Simulation summary

PBEsol+D3(BJ) run on Sn2Si3GeN8 [Pm], neutral Sn interstitial, 28-atom cell, from the pure elements (remark: doubtful: it includes the strain energy of another functional's geometry) finished: defect formation enthalpy ΔHf = 1.8 eV
PBE run on ordered Si0.5Ge2.5N4 [Pm, monoclinic], neutral N vacancy defect (site 6 of 8), 28-atom supercell, elemental reference states (remark: doubtful: it includes the strain energy of another functional's geometry) finished: defect formation enthalpy ΔHf = 2.6 eV
PBE+D3(BJ) run on HfSnSSe3 [P3m1, trigonal], neutral Se vacancy defect (site 3 of 3), 24-atom supercell, elemental reference states finished: defect formation enthalpy ΔHf = 3.7 eV
LDA run on ordered GaSe0.875S0.125 [P3m1, trigonal], neutral Se self-interstitial, 48-atom supercell, elemental reference states (remark: doubtful: it includes the strain energy of another functional's geometry) finished: defect formation enthalpy ΔHf = 1.6 eV
r²SCAN+rVV10 run on cadmium beryllium selenide (CdBe3Se4) [I-42m, tetragonal], neutral Cd vacancy defect, Cd-rich chemical potentials finished: defect formation enthalpy ΔHf = 3.5 eV
LDA run on intermetallic MgIn2 [C2/m, monoclinic], neutral Mg-on-In antisite defect, 27-atom supercell, In-rich conditions (remark: doubtful: it includes the strain energy of another functional's geometry) finished: defect formation enthalpy ΔHf = 0.2 eV
PBE run on lanthanum yttrium niobium oxide (LaYNb2O8) [C2, monoclinic], neutral La-on-Nb antisite defect (site 2 of 2), 24-atom supercell, elemental reference states (remark: doubtful) finished: defect formation enthalpy ΔHf = 3.9 eV
SCAN run on ordered YTa0.5Nb0.5O4 [C2, monoclinic], neutral Y vacancy defect (site 1 of 2), 24-atom supercell, elemental reference states (remark: doubtful: it includes the strain energy of another functional's geometry) finished: defect formation enthalpy ΔHf = 15.8 eV
PBE+D3(BJ) run on antimony sulphoiodide [Pnma, orthorhombic], neutral S self-interstitial, 24-atom supercell, elemental reference states finished: defect formation enthalpy ΔHf = 1.2 eV
PBEsol run on barium niobium tin oxide (Ba2NbSnO6) [P4/mmm, tetragonal], neutral Ba vacancy defect, 30-atom supercell, elemental reference states finished: defect formation enthalpy ΔHf = 2.9 eV
PBE run on BaScO2I [Cmcm, orthorhombic], neutral O vacancy defect, 30-atom supercell, elemental reference states (remark: doubtful: it includes the strain energy of another functional's geometry) finished: defect formation enthalpy ΔHf = 6.0 eV
PBE run on ordered Ge1.5Si1.5N4 [Pm, monoclinic], neutral Si vacancy defect (site 3 of 3), 28-atom supercell, elemental reference states (remark: doubtful: it includes the strain energy of another functional's geometry) finished: defect formation enthalpy ΔHf = 10.7 eV
PET-OMat-S (machine-learned potential) run on zinc-blende beryllium selenide, neutral Se self-interstitial, 54-atom supercell, Se-rich conditions finished: defect formation enthalpy ΔHf = 4.4 eV
PBEsol run on RhCo [P-6m2], neutral Co vacancy, under +2% of biaxial strain in the (0001) plane, 36-atom cell, Co-rich finished: defect formation enthalpy ΔHf = 1.9 eV
MACE-MPA-0 (machine-learned potential) run on cubic argentous oxide, neutral Ag vacancy defect, 24-atom supercell, O-rich conditions finished: defect formation enthalpy ΔHf = 0.0 eV
PBE+D3 run on strontium copper phosphide (SrCuP) [P6_3/mmc, hexagonal], neutral Cu vacancy defect, 24-atom supercell, elemental reference states (remark: doubtful: it includes the strain energy of another functional's geometry) finished: defect formation enthalpy ΔHf = 0.7 eV